| Crystal | Symmetry | Functional | Volume of the conventional unit cell [Å³] | Number of formula units Z | Volume per atom [Å³] |
|---|---|---|---|---|---|
| HfZr₃Au₈ | Immm, orthorhombic | OFR2 | 438.3 | 2 | 18.26 |